Calculated properties

Crystal  Symmetry  Method  First phononic band gap edge ratio from a machine-learned interatomic potential (upper/lower, 1 when there is no gap)  ZPE (MLIP) [meV per atom]  Vibrational contribution to the entropy at T = 298 K (ML potential) [J/(mol K)]
SrAlNbO5  C2/c  a learned potential, harmonic, on a structure that the potential relaxed and DFT didn't  1.08  72.9  147.2
Hf2MnCaSe6  C2/m  PET-OMat, harmonic, on a structure that the potential relaxed and DFT didn't  1  23.4  408